Simulation summary

Task: estimate the DFT (r2SCAN) result for Co₂Ga₃ (P3̄m1, no. 164).
Answer: unit cell volume (Z = 1) 67.40 Å³

Q: What does rVV10 give for SiGe (R3m)?
A: The unit cell volume (hexagonal axes) is 662.2 Å³, the number of formula units Z is 15 and the volume per atom is 22.07 Å³.

Task: estimate the r2SCAN+rVV10 result for Hf3TeSe5 (P31m).
Answer: unit cell volume (Z = 1) 238.0 Å³

Q: What does DFT (PBEsol) give for BaPtIn3 (I4mm)?
A: The unit cell volume (10 atoms) is 262.6 Å³.

Task: estimate the rVV10 result for Ca₂Al₂Se₅ (P3̄m1, no. 164).
Answer: unit cell volume (9 atoms) 238.8 Å³ and volume per atom 26.53 Å³

Q: What does DFT (PBE) give for Hf2Si (I4/mcm)?
A: The unit cell volume (12 atoms) is 224.6 Å³.

Q: What does DFT (r2SCAN) give for NaCdP (P6̄m2, no. 187)?
A: The unit cell volume (Z = 1) is 72.73 Å³.

Q: What does DFT (r2SCAN) give for Th₂CF₂ (P3̄m1, no. 164)?
A: The unit cell volume is 85.60 Å³ and the number of atoms in the cell is 5.

Q: What does DFT (PBEsol) give for Zn₃Ga₅ (R3̄m, no. 166)?
A: The unit cell volume (hexagonal axes, Z = 3) is 395.7 Å³.

Q: What does DFT-LDA give for YAlPAs (P3m1, no. 156)?
A: The unit cell volume is 207.0 Å³ and the number of atoms in the cell is 8.

Q: What does rev-vdW-DF2 give for Pb₃Si₅C₆Ge₂ (P3m1, no. 156)?
A: The unit cell volume is 258.4 Å³, the number of formula units Z is 1 and the volume per atom is 16.15 Å³.

Q: What does DFT (r2SCAN) give for MgTiF₆ (C2/m, no. 12)?
A: The unit cell volume (16 atoms) is 217.8 Å³.

Task: estimate the MACE-MPA-0 (machine-learned potential) result for ZrNb₃Mo₃Al (R3, no. 146).
Answer: unit cell volume (hexagonal axes) 415.0 Å³ and number of formula units Z 3

Q: What does DFT (r2SCAN) give for CaRe₂O₈ (I4̄, no. 82)?
A: The unit cell volume (22 atoms) is 326.5 Å³ and the volume per atom is 14.84 Å³.

Task: estimate the rVV10 result for SnSTe (P6̄m2, no. 187).
Answer: unit cell volume 335.9 Å³, number of formula units Z 4 and volume per atom 27.99 Å³

Task: estimate the r2SCAN+rVV10 result for B2SeS2 (P21/c).
Answer: unit cell volume (40 atoms) 839.2 Å³

Q: What does DFT (r2SCAN) give for CaF2-type UN₂?
A: The unit cell volume (12 atoms) is 145.8 Å³.

Q: What does DFT (PBEsol) give for SiC (P4₂/mnm, no. 136)?
A: The unit cell volume is 86.22 Å³, the number of atoms in the cell is 8 and the volume per atom is 10.78 Å³.

Q: What does DFT (r2SCAN) give for Ac₂BiTe (Fd3̄m, no. 227)?
A: The unit cell volume is 2525 Å³ and the number of formula units Z is 16.

Task: estimate the PET-OMat-S (machine-learned potential) result for K₂TaNbO₆ (P4/mmm, no. 123).
Answer: unit cell volume 132.0 Å³ and number of formula units Z 1

Q: What does SevenNet-0 (machine-learned potential) give for ScTaO₄ (P4̄m2, no. 115)?
A: The unit cell volume (Z = 1) is 64.06 Å³.

Q: What does DFT (r2SCAN) give for ScTiS (P4/nmm, no. 129)?
A: The unit cell volume is 109.0 Å³, the number of formula units Z is 2 and the volume per atom is 18.17 Å³.

Task: estimate the DFT (r2SCAN) result for B₆NP₅ (Pmm2, no. 25).
Answer: unit cell volume (Z = 1) 128.1 Å³

Task: estimate the rMS-RPBEl result for SrAg2Au (R3m).
Answer: unit cell volume (hexagonal axes, 12 atoms) 303.8 Å³